* monoclinic ZrO2 in P21/c, Mg on Zr's site next to Mg on Zr's site: hybrid DFT (HSE06) (remark: the host may rearrange around Mg_Zr–Mg_Zr(0); shallow levels aren't counted) most positive stable net charge 0 e
* wurtzite AlN, (Mg_{Al} + Zr_{Al}) complex: hybrid DFT (HSE06) (remark: shallow levels aren't counted) most positive stable net charge 1 e, most negative thermodynamically stable charge state -1 e
* o-HfO2 in Pca2_1, orthorhombic, (Al_{Hf} + H_{i}) complex: hybrid DFT (HSE06) (remark: shallow levels aren't counted) most positive stable net charge 1 e, most negative thermodynamically stable charge state -2 e